DFT results

cohenite (CFe3)
functional: rVV10
volume of the conventional unit cell: 153.3 Å³
number of formula units Z: 4

CsAlF4 [I-4m2]
functional: DFT-LDA
volume of the conventional unit cell (12 atoms): 201.9 Å³

BePbSTe [R3m]
functional: rev-vdW-DF2
volume of the conventional unit cell (hexagonal axes): 277.4 Å³
number of atoms in the cell: 12
volume per atom: 23.11 Å³

tetragonal Fe2H2HfMgSi2 [P4mm]
functional: DFT (PBEsol)
volume of the conventional unit cell (8 atoms): 90.48 Å³

orthorhombic Li3SbSe2Te2 [Cmm2]
functional: GAM
volume of the conventional unit cell: 606.2 Å³
number of atoms in the cell: 16
volume per atom: 37.89 Å³

rhombohedral Co2Fe [R3m]
functional: SevenNet-l3i5 (machine-learned potential)
volume of the conventional unit cell (hexagonal axes, Z = 6): 213.2 Å³

Pt3S [Cmcm]
functional: DFT (r2SCAN)
volume of the conventional unit cell (Z = 4): 260.7 Å³

monoclinic Al2GaIn3N6 [C2/m]
functional: DFT (PBE)
volume of the conventional unit cell (Z = 2): 262.4 Å³

Be2Cd4ZnHgSe8 [Cm]
functional: DFT (PBE)
volume of the conventional unit cell: 820.9 Å³
number of atoms in the cell: 32

Ti2In [P63/mmc]
functional: rMS-RPBEl
volume of the conventional unit cell (6 atoms): 111.4 Å³
volume per atom: 18.57 Å³

tetragonal AlBa2Bi5 [I4mm]
functional: DFT (r2SCAN)
volume of the conventional unit cell (Z = 2): 548.8 Å³
volume per atom: 34.30 Å³

tetragonal CaN4O8Ta4Zn3 [P-42m]
functional: hybrid DFT (HSE06)
volume of the conventional unit cell (Z = 1): 230.6 Å³

tetragonal AsAuZr4 [P4/mcc]
functional: SevenNet-0 (machine-learned potential)
volume of the conventional unit cell: 249.0 Å³
number of atoms in the cell: 12

Mg2Zn3Te5 [R3m]
functional: DFT (PBEsol)
volume of the conventional unit cell (hexagonal axes): 899.4 Å³
number of formula units Z: 3
volume per atom: 29.98 Å³

Zr2As [P4/nmm]
functional: r²SCAN+SOC
volume of the conventional unit cell: 118.8 Å³
number of formula units Z: 2

AgIn3As2Te2 [P-4m2]
functional: DFT (PBEsol)
volume of the conventional unit cell: 244.6 Å³
number of atoms in the cell: 8

tetragonal BeLiSi [P4/nmm]
functional: DFT (r2SCAN)
volume of the conventional unit cell (6 atoms): 81.36 Å³
volume per atom: 13.56 Å³

hexagonal GaN
functional: PBE+D3(BJ)
volume of the conventional unit cell: 47.78 Å³
number of formula units Z: 2

Pt2CuAl [P2/m]
functional: DFT (r2SCAN)
volume of the conventional unit cell (4 atoms): 56.74 Å³

Ta4Cu [I4/m]
functional: HISS+SOC
volume of the conventional unit cell: 171.0 Å³
number of formula units Z: 2
volume per atom: 17.10 Å³

monoclinic CoSe8Ti4 [C2/m]
functional: DFT (r2SCAN)
volume of the conventional unit cell (Z = 2): 531.6 Å³

CdMg2Bi2 [P-3m1]
functional: PET-MAD-S 1.6 (machine-learned potential)
volume of the conventional unit cell: 143.1 Å³
number of formula units Z: 1

cubic F10TlY3 [Fm-3m]
functional: r²SCANh
volume of the conventional unit cell (Z = 8): 1555 Å³
volume per atom: 13.88 Å³

monoclinic InLi3S4Zn [Pc]
functional: DFT (r2SCAN)
volume of the conventional unit cell (18 atoms): 347.8 Å³

rhombohedral NiO6OsSr2 [R-3]
functional: r²SCAN+U
volume of the conventional unit cell (hexagonal axes, Z = 3): 364.8 Å³
volume per atom: 12.16 Å³

NaInO2 [P4mm]
functional: SevenNet-l3i5 (machine-learned potential)
volume of the conventional unit cell: 58.19 Å³
number of atoms in the cell: 4

Nd2RuOs3B4 [C2]
functional: DFT (PBE)
volume of the conventional unit cell (Z = 2): 303.2 Å³

rhombohedral In3Mg2Rh [R-3m]
functional: BEEF-vdW
volume of the conventional unit cell (hexagonal axes, Z = 3): 401.6 Å³

orthorhombic At3CaK [Cmcm]
functional: r²SCAN+rVV10
volume of the conventional unit cell: 851.2 Å³
number of formula units Z: 4

B4C [Cm]
functional: DFT (r2SCAN)
volume of the conventional unit cell: 216.3 Å³
number of formula units Z: 6

orthorhombic Pb6SSe3Te2 [Pmm2]
functional: SevenNet-0 (machine-learned potential)
volume of the conventional unit cell (12 atoms): 376.8 Å³

trigonal CsF6IrTl [P312]
functional: DFT (r2SCAN)
volume of the conventional unit cell (Z = 1): 206.5 Å³